## CaF2·4H2O (P1, no. 1)
r2SCAN+D3 results
cell volume (15 atoms): 135.4 Å³